Computed values

MgAg2Zn2 (P4/mbm) by r2SCAN -> reflectance (450 nm) 76 %, reflectance (550 nm) 74 %, reflectance (633 nm) 72 %, reflectance (650 nm) 71 %
monoclinic YAgGe<sub>2</sub>S<sub>6</sub> (C2/c) by r2SCAN -> volume 23.1 Å³ per atom